Formula; Space group; Functional; Remark; Result
RbKZn2Sb2; P-3m1; revTPSS; -; "unit cell volume 189.7 Å³; number of formula units Z 1; volume per atom 31.62 Å³"
OSr; No. 194; r2SCANh; -; cell volume V (Z = 2) 80.88 Å³
MgPtZn2; No. 225; r2SCAN meta-GGA; -; "conventional cell volume 236.6 Å³; number of formula units Z 4"
Al2FeO4; No. 141; r2SCAN+U; -; "cell volume V (Z = 4) 271.0 Å³; volume per atom 9.680 Å³"
As32Be16Si15Ti; No. 82; r2SCANh; -; unit cell volume (Z = 2) 2424 Å³
MgS4Sn3; No. 166; r2SCAN meta-GGA; -; cell volume (hexagonal axes, 24 atoms) 550.9 Å³
Au3LaY; No. 63; r2SCAN meta-GGA; -; "volume of the conventional unit cell (20 atoms) 486.6 Å³; volume per atom 24.33 Å³"
ordered Ta0.5Nb0.5P; No. 7; DFT (PBEsol); -; "cell volume 124.0 Å³; number of atoms in the cell 8; volume per atom 15.50 Å³"
Hf2S2Se2Te2Zr; No. 12; r2SCAN+D3(BJ)-ATM; -; unit cell volume (Z = 2) 488.3 Å³
AsIrRb; No. 129; optB86b-vdW; -; "unit cell volume 178.4 Å³; number of atoms in the cell 6; volume per atom 29.73 Å³"
Ba2NbO6Tb; No. 87; r2SCAN meta-GGA; -; "volume of the conventional unit cell 304.0 Å³; number of formula units Z 2"
O4PSm; No. 14; DFT-LDA; -; unit-cell volume (Z = 4) 273.1 Å³
FeIr3; No. 10; r2SCAN meta-GGA; -; unit cell volume (Z = 1) 55.36 Å³
Ca2SeH2; P-3m1; PBE0-1/3; -; conventional cell volume (5 atoms) 93.36 Å³
CeIn2Pd; No. 63; SevenNet-l3i5 (machine-learned potential); -; cell volume (Z = 4) 374.2 Å³
AgF; No. 194; HISS; doubtful: it relaxed to a cell whose proportions differ from the given one's by over 8%; "volume of the unit cell 59.92 Å³; number of atoms in the cell 4; volume per atom 14.98 Å³"